Computed values

compound, symmetry, system, method, remark, lowest optical-branch frequency at the BZ center (negative for an imaginary mode) [cm-1]
Sn4O, Pm-3m, -, r²SCAN, -, -205.6
Mn2CaAs2, P-3m1, +3% biaxial strain in the (0001) plane, r²SCAN, not the ground state, 88.80
AlCu2BS4, I-4, +0.8% biaxial strain in the (001) plane, HISS, -, 88.55
Fr2CuAgTiTe4, C222, -, r²SCAN, -, 27.27